C2GePb2Sn (I-4m2, no. 119) by DFT-LDA => unit cell volume 258.9 Å³, number of atoms in the cell 12, volume per atom 21.58 Å³
matlockite-type BaBrF by DFT (PBE) => unit cell volume 156.7 Å³, number of formula units Z 2
Ga2NSc6 (Fm-3m, no. 225) by MACE-MPA-0 (machine-learned potential) => unit cell volume 685.5 Å³, number of atoms in the cell 36
La3Os2O10 (C2/m) by r2SCAN meta-GGA => unit cell volume (30 atoms) 395.4 Å³
PbSe4Sn3 (Pm-3m, no. 221) by PET-OMAD-S (machine-learned potential) => unit cell volume (8 atoms) 214.8 Å³
AsCoFeO5 (C2/c, no. 15) by r2SCAN+U => unit cell volume 379.8 Å³, number of formula units Z 4, volume per atom 11.87 Å³
P2S8Sr3 (R-3c, no. 167) by r2SCAN+rVV10 => unit cell volume (hexagonal axes) 2019 Å³, number of formula units Z 6
BaLa2In2Se7 (Pbam) by vdW-DF2 => unit cell volume (Z = 2) 740.4 Å³
CoFe6Pt (Amm2, no. 38) by DFT (PBEsol) => unit cell volume (Z = 2) 188.8 Å³
ordered CdSe0.5Te0.5 (P3m1, no. 156) by bond-order (force field) => unit cell volume 122.7 Å³, number of atoms in the cell 4
SrNiCmO4 (I4mm, no. 107) by r2SCAN+U => unit cell volume (14 atoms) 176.0 Å³
O2PbSeZr (P4mm, no. 99) by DFT (PBE) => unit cell volume (5 atoms) 100.3 Å³